Computed values

At the DFT (r2SCAN) level, BaHg in Pm-3m shows an Allen-Dynes logarithmic average frequency ω_ln calculated with the r2SCAN functional of 6.0 meV, a clean-limit London penetration depth (r2SCAN) of 48 nm, a ξ_0 (clean limit, r2SCAN) of 1775 nm and a twice the first moment of the Eliashberg function α²F(ω) in r2SCAN of 23 meV².